Calculated properties

formula	space group	theory	imaginary dielectric function ε$_2$ (interband only) at 3 eV	imaginary dielectric function ε$_2$ (interband only) at 5 eV
CoFeP$_2$Sc	I-4m2	r2SCAN meta-GGA	10	10
C$_2$Ga$_3$NZr$_6$	C2/m	r2SCAN meta-GGA	13	9.1